DFT results

Compound & Symmetry & Functional & Result \\
\hline
CSi$_{7}$ & P3m1, trigonal & LDA & cell volume (Z = 1) 138.5 Å³ \\
Cs2Ba3Sr3 & R3m & GGA-PBE & cell volume (hexagonal axes) 1609 Å³; number of formula units Z 3 \\
Tl3Pu2TiS6 & C2/m & r²SCAN & cell volume (Z = 2) 610.1 Å³; volume per atom 25.42 Å³ \\
Ba$_{2}$MgP$_{2}$ & Cmc2$_{1}$, orthorhombic & r2SCAN+D4 & cell volume (Z = 4) 607.3 Å³; volume per atom 30.36 Å³ \\
HgGaSbTe & R3m & r2SCAN+rVV10 & cell volume (hexagonal axes, 12 atoms) 376.1 Å³; volume per atom 31.34 Å³ \\
α-iron & - & GGA-PBE & cell volume (2 atoms) 22.92 Å³ \\
MnCoB$_{4}$ & Pmm2, orthorhombic & GGA-PBEsol & cell volume 45.60 Å³; number of formula units Z 1 \\
K$_{6}$TiTe$_{4}$ & P4$_{2}$/nmc, tetragonal & r²SCAN & cell volume (22 atoms) 947.1 Å³; volume per atom 43.05 Å³ \\
Ba$_{8}$Sn$_{4}$S$_{15}$ & Pca2$_{1}$, orthorhombic & r2SCAN0 & cell volume 6324 Å³; number of formula units Z 8 \\
MgAg$_{2}$SnSe$_{4}$ & I$\bar{4}$2m, tetragonal & PET-OMAD-S (machine-learned potential) & cell volume 427.4 Å³; number of formula units Z 2 \\
V$_{6}$NiPt$_{3}$ & Amm2, orthorhombic & r²SCAN & cell volume (20 atoms) 271.0 Å³; volume per atom 13.55 Å³ \\
HfPdPb & F$\bar{4}$3m, cubic & LDA & cell volume 250.5 Å³; number of atoms in the cell 12 \\
ZrTi$_{2}$N$_{3}$ & P$\bar{3}$m1, trigonal & GGA-PBE & cell volume 62.71 Å³; number of atoms in the cell 6; volume per atom 10.45 Å³ \\
Ti$_{2}$Hg$_{2}$O & P$\bar{3}$m1, trigonal & r²SCAN & cell volume (Z = 1) 79.00 Å³; volume per atom 15.80 Å³ \\
Ba$_{2}$Li$_{2}$HfS$_{5}$ & C2/m, monoclinic & GGA-PBEsol & cell volume 449.2 Å³; number of atoms in the cell 20 \\
mercurous fluoride (HgF) & I4/mmm, tetragonal & GGA-PBE & cell volume (8 atoms) 165.3 Å³; volume per atom 20.66 Å³ \\
ordered Pd$_{2}$In$_{0.5}$Ga$_{2.5}$ & Cm, monoclinic & GGA-PBEsol & cell volume (20 atoms) 333.0 Å³ \\
InGaN$_{2}$ & R$\bar{3}$m, rhombohedral & LDA & cell volume (hexagonal axes) 128.5 Å³; number of formula units Z 3; volume per atom 10.70 Å³ \\
iron arsenic sulfide (FeAsS) & P2$_{1}$/c, monoclinic & LDA & cell volume (12 atoms) 163.8 Å³ \\
LiRhCdSn & R$\bar{3}$m, rhombohedral & r2SCAN+rVV10 & cell volume (hexagonal axes, 24 atoms) 398.4 Å³ \\
YPd$_{3}$P & I4mm, tetragonal & HSE & cell volume 172.5 Å³; number of atoms in the cell 10 \\
NaIrF5 & C2/c & r²SCAN & cell volume (28 atoms) 411.3 Å³ \\
RbCeMgTe3 & Cmcm & r2SCAN+rVV10 & cell volume 894.5 Å³; number of formula units Z 4 \\
HfZr$_{2}$O$_{6}$ & P2$_{1}$/c, monoclinic & r²SCAN & cell volume (18 atoms) 206.3 Å³ \\